DFT results

Q: What does HSE06 give for MgMnSi (P4/nmm, #129) (remark: doubtful)?
A: The unit-cell volume (Z = 2) is 107.8 Å³.

Q: What does vdW-DF3-opt2 give for LaC8 (P6/mmm)?
A: The unit-cell volume is 101.8 Å³, the number of atoms in the cell is 9 and the volume per atom is 11.31 Å³.

Task: estimate the PBE result for Si$_{3}$Ge$_{2}$Sn (P3m1, #156).
Answer: unit-cell volume 143.3 Å³ and number of formula units Z 1

Task: estimate the r2SCAN result for Lu$_{2}$InN$_{3}$ (P-3m1, #164).
Answer: unit-cell volume (Z = 1) 78.54 Å³ and volume per atom 13.09 Å³

Task: estimate the r2SCAN result for PbUO$_{4}$ (Pbcm, #57).
Answer: unit-cell volume (24 atoms) 367.7 Å³

Q: What does PET-MAD-S 1.6 (machine-learned potential) give for Nb?
A: The unit-cell volume is 36.45 Å³ and the number of atoms in the cell is 2.

Q: What does r2SCAN give for La2AgAl (P4/mmm)?
A: The unit-cell volume (Z = 1) is 110.5 Å³.

Q: What does PBEsol give for luzonite-type InGa$_{3}$P$_{4}$ (P-43m, #215)?
A: The unit-cell volume is 170.8 Å³ and the number of formula units Z is 1.

Task: estimate the OFR2 result for β-SrSi$_{2}$ (I4$_{1}$/amd, #141).
Answer: unit-cell volume 268.7 Å³, number of atoms in the cell 12 and volume per atom 22.39 Å³

Q: What does PET-MAD-S 1.6 (machine-learned potential) give for GaAl$_{2}$P$_{2}$As (Imm2, #44)?
A: The unit-cell volume (12 atoms) is 254.8 Å³ and the volume per atom is 21.23 Å³.

Q: What does r2SCAN give for Y$_{6}$As$_{2}$P$_{3}$Se (C2/m, #12)?
A: The unit-cell volume (Z = 2) is 567.6 Å³.

Task: estimate the PBEsol result for Na$_{2}$SrSiSe$_{4}$ (I-42m, #121).
Answer: unit-cell volume (Z = 2) 423.0 Å³

Q: What does r2SCAN give for ZnGa2Se2S2 (P1)?
A: The unit-cell volume is 158.0 Å³ and the number of atoms in the cell is 7.

Task: estimate the PBEsol result for Sr$_{3}$ZrTi$_{2}$O$_{9}$ (P-3m1, #164).
Answer: unit-cell volume 188.3 Å³, number of formula units Z 1 and volume per atom 12.55 Å³

Task: estimate the r2SCAN result for Li2AlGaS3Se (P1).
Answer: unit-cell volume 165.5 Å³ and number of formula units Z 1

Q: What does SOGGA give for Hf$_{3}$Co$_{2}$Ge$_{3}$ (Cmcm, #63)?
A: The unit-cell volume is 493.2 Å³ and the number of atoms in the cell is 32.

Q: What does PBE give for PtPd$_{2}$NiSi$_{4}$ (Pm, #6)?
A: The unit-cell volume is 115.5 Å³ and the number of formula units Z is 1.

Q: What does SevenNet-l3i5 (machine-learned potential) give for BaY$_{2}$O$_{4}$ (Fd-3m, #227)?
A: The unit-cell volume is 1018 Å³, the number of atoms in the cell is 56 and the volume per atom is 18.18 Å³.

Task: estimate the PET-OMAD-S (machine-learned potential) result for Zn$_{2}$PbGeO$_{6}$ (R3, #146).
Answer: unit-cell volume (hexagonal axes) 329.3 Å³ and number of formula units Z 3

Q: What does r2SCAN give for LuPtPb (F-43m, #216)?
A: The unit-cell volume (12 atoms) is 290.3 Å³.

Task: estimate the r2SCAN result for YInSTe (R3m).
Answer: unit-cell volume (hexagonal axes, 12 atoms) 368.5 Å³ and volume per atom 30.71 Å³

Q: What does PET-OMat-S (machine-learned potential) give for FeNiTi$_{2}$O$_{6}$ (R3, #146)?
A: The unit-cell volume (hexagonal axes) is 319.2 Å³ and the number of atoms in the cell is 30.

Q: What does PBEsol give for Ni$_{2}$B (Pnma, #62)?
A: The unit-cell volume is 103.3 Å³ and the number of atoms in the cell is 12.

Task: estimate the GAM result for Ti$_{2}$PtAl$_{3}$ (P6$_{3}$/mmc, #194).
Answer: unit-cell volume (Z = 2) 186.4 Å³

Q: What does r2SCAN+rVV10 give for VS$_{2}$ (P-6m2, #187)?
A: The unit-cell volume is 211.2 Å³ and the number of formula units Z is 4.

Q: What does PET-MAD-S 1.6 (machine-learned potential) give for CsAgF$_{3}$ perovskite (I4/mcm, #140)?
A: The unit-cell volume (Z = 4) is 347.1 Å³.

Q: What does r2SCAN+rVV10 give for MnBrF (Pmmn, #59)?
A: The unit-cell volume (6 atoms) is 122.8 Å³.

Task: estimate the r2SCAN result for B2 C1 Er1 Ni2 (I4/mmm, no. 139).
Answer: unit-cell volume 126.7 Å³, number of atoms in the cell 12 and volume per atom 10.56 Å³

Q: What does r2SCAN give for NiSc8In22TcS48 (No. 146)?
A: The unit-cell volume (hexagonal axes) is 5215 Å³ and the number of atoms in the cell is 240.

Q: What does r2SCAN give for V$_{3}$Mo$_{2}$ (Fmmm, #69)?
A: The unit-cell volume (20 atoms) is 281.5 Å³ and the volume per atom is 14.07 Å³.

Q: What does PBEsol give for Zr$_{2}$SnSiO$_{8}$ (Pmmm, #47)?
A: The unit-cell volume (12 atoms) is 137.8 Å³ and the volume per atom is 11.48 Å³.

Q: What does r2SCAN+rVV10 give for EuBiO$_{4}$ (Fddd, #70)?
A: The unit-cell volume (Z = 8) is 628.3 Å³.